DFT results

Task: estimate the r2SCAN result for Hf2Fe6B (Fm-3m).
Answer: atomic volume 12.4 Å³/atom

Task: estimate the r2SCAN+rVV10 result for amorphous Zn76In24 oxide (remark: a learned potential made the glass).
Answer: minimum thermal conductivity at 300 K (Cahill-Pohl model) 0.93 W m⁻¹ K⁻¹, κ_min (Cahill-Pohl, high-T limit) 1.1 W m⁻¹ K⁻¹, v_L 5.14 km s⁻¹ and transverse sound velocity v_t 2.47 km s⁻¹

Q: What does MACE-MPA-0 (machine-learned potential) give for PtFe2Mn (I4/mmm, tetragonal) (remark: not the ground state; doubtful: it relaxed to a cell whose proportions differ from the given one's by over 8%)?
A: The lowest ω_opt(Γ) (< 0 if imaginary) is 148.2 cm-1.

Task: estimate the r2SCAN result for Rh2Sr3P (R-3c, rhombohedral).
Answer: average volume of strontium atoms by Bader partitioning 21.4 Å3, average volume of rhodium atoms by Bader partitioning 33.5 Å3 and average volume of phosphorus atoms by Bader partitioning 29.2 Å3

Task: estimate the PBEsol result for SrTaNO2 (P4mm).
Answer: atomic volume 13.3 Å³/atom

Q: What does r2SCAN give for AgMg4Sc5 (P4/mmm, tetragonal)?
A: The bulk modulus K is 56 GPa.

Q: What does r2SCAN+rVV10 give for As2Se3(010) covered by Pd16S7(110) (remark: this method failed a lab check: work of separation)?
A: The work of interfacial separation is 1.39 J/m².

Task: estimate the r2SCAN result for PaGdO4 (R-3m, rhombohedral).
Answer: absolute local spin moment on Gd including SOC 6.86 μB

Q: What does r2SCAN with HSE06 band edges give for N on S's site in Cu2CdSiS4 (Pmn21) (site 2a at 0 0.71 0.34, in the growth that favours it most) (remark: further charges may be stable)?
A: The defect formation energy of the 0 charge state for E_F at the valence band edge is 2.58 eV and the defect formation energy of the -1 charge state for E_F at the valence band edge is 3.23 eV.

Task: estimate the PET-OMat-S (machine-learned potential) result for Er2PdAg (P4/mmm).
Answer: formation energy from the elements -0.63 eV atom⁻¹

Q: What does r2SCAN+rVV10 shifted to the HSE06 gap give for HfS2Br2 (P-1, triclinic)?
A: The refractive index (589 nm, 16° from c) is 2.31, the principal refractive index at 589 nm (20° from a) is 2.39 and the RI at 589 nm (vibration direction 17° from b) is 2.41.

Q: What does HSE06 give for Pt3MnSe8 (R-3m, rhombohedral)?
A: The calculated VBM–CBM gap is 0.16 eV.

Task: estimate the r2SCAN+SOC result for MgCd3Zr4Zn4 (I4mm).
Answer: atomic volume 19.4 Å³/atom

Q: What does r2SCAN+U+rVV10 shifted to the HSE06 gap give for CrNa5Cl8 (Cmmm, orthorhombic)?
A: The refractive index along the a axis at 589 nm is 1.67, the n_b(589 nm) is 1.67 and the n (E ∥ c, λ = 589 nm) is 1.68.

Q: What does PBEsol give for ZrHf2TaN4 (P2/m)?
A: The Θ_D (elastic) is 542.5 K.

Q: What does r2SCAN give for La2Ni3Ru (R-3m)?
A: The formation energy from the elements is -0.25 eV atom⁻¹.